LaH2Br in R-3m by r2SCAN+rVV10 → electron band mass 2.60 m_e
BiNbO4 in Cmc2_1 by DFT (PBEsol) (remark: doubtful) → electron band mass 0.77 m_e